Computed values

MgIn2Te4 [I-42m] was studied in rev-vdW-DF2, where its total magnetic moment equals 0.00 μB/formula unit. Mo3N4 [Pbcm] was studied in r²SCAN, where its M_tot equals 0.00 μB per formula unit. Within LDA, Mn2S3Sc [Immm] (remark: another spin order may be lower) is found to have a magnetic moment per formula unit of 8.68 μB. Within GGA-PBEsol, Cu5Ni6Pt3 [Cm] (remark: another spin order may be lower) is found to have a magnetic moment of 3.14 μB per formula unit. Within r²SCAN, Al16In15MoSb32 [P-42m] (remark: the magnetic order is undecided) is found to have a total magnetic moment of 3.00 μB per formula unit. Within SOGGA, Co4NiPd [Amm2] is found to have a net moment of 7.75 μB/formula unit. BiFeInTe4 [P4/nmm] was studied in r2SCAN+rVV10, where its magnetic moment per formula unit equals 0.00 μB. Mg8Sc15IrO32 [R-3m] was studied in r2SCAN0, where its magnetic moment equals 0.00 μB per formula unit. Am3Mn4O12Y [Pm] was studied in r2SCAN+U, where its magnetic moment equals 1.99 μB per formula unit. Within GGA-PBEsol, Au2Mn [I4/mmm] is found to have a total spin moment per formula unit of 3.97 μB. Within GGA-PBEsol, MnNa2SnTe4 [P-4] is found to have a net moment of 0.00 μB/formula unit. AsO5Sb [P212121] was studied in r²SCAN, where its total magnetic moment equals 0.00 μB per formula unit. Ba2GaPd4Sn [Pnnm] was studied in r2SCAN+rVV10, where its magnetic moment equals 0.00 μB per formula unit. S2Se4V3 [P3m1] was studied in LDA (remark: another spin order may be lower), where its total spin moment per formula unit equals 1.87 μB. Within r²SCAN, Pt3Sn2Zn5 [I-43m] is found to have a net magnetic moment of 0.00 μB per formula unit. Within r²SCAN, K3O12RbTa4 [Im-3m] is found to have a total spin moment of 0.00 μB per formula unit. CuLi [R-3m] was studied in r²SCAN, where its total magnetic moment per formula unit equals 0.00 μB. platinum(II) sulfide [P42/m] was studied in r2SCAN+rVV10, where its total spin moment equals 0.00 μB/formula unit. scandium(III) selenide [Fddd] was studied in r²SCAN, where its total spin moment per formula unit equals 0.00 μB. Fe2ScSi2 [Pbcm] was studied in r²SCAN, where its magnetic moment equals 0.00 μB/formula unit. Within r2SCAN+U, polar corundum gallium ferrite is found to have a total spin moment of 0.00 μB per formula unit. Within r²SCAN, CsF4RbTl2 [I4/mmm] is found to have a total magnetic moment of 0.00 μB per formula unit. A15 Zr3Sn [Pm-3n] was studied in GGA-PBEsol, where its total spin moment equals 0.00 μB/formula unit. Hf2Zn3 [Cmcm] was studied in r²SCAN, where its net magnetic moment equals 0.00 μB/formula unit. Within r²SCAN, NpO6Ta2 [P4/mmm] (remark: the magnetic order is undecided) is found to have a M_tot of 3.76 μB per formula unit. GeNb2O10Rb2Sr2 [I4/mmm] was studied in r²SCAN, where its magnetic moment equals 0.00 μB per formula unit. Within r2SCAN+U, Ca2CdO6W [P-31c] is found to have a magnetic moment of 0.00 μB/formula unit. Within r2SCAN+rVV10, Cs2N2Tb6Te7 [C2/m] (remark: 4f moments left out) is found to have a net magnetic moment of 0.00 μB/formula unit. Br3F5Pu3 [P-62m] was studied in r2SCAN+U, where its total spin moment equals 16.00 μB per formula unit. Within r²SCAN, Ni4OsPt10Zn [P4/mmm] is found to have a net moment per formula unit of 5.08 μB. O12Rb3U4 [Im-3m] was studied in r²SCAN (remark: the magnetic order is undecided), where its magnetic moment per formula unit equals 0.00 μB. Ca4Pb3Tl [Cmmm] was studied in r²SCAN, where its total spin moment equals 0.00 μB/formula unit.